DFT results

Within r2SCAN+U, CrTaO4 [Cmmm] is found to have a lowest zone-center optical phonon frequency of 70 cm-1.